{"compound": "Ba3ZnNi2O6 (barium zinc nickel oxide)", "space_group": "C2", "method": "DFT (PBEsol)", "unit cell volume [Å³]": 385.0, "number of atoms in the cell": 24}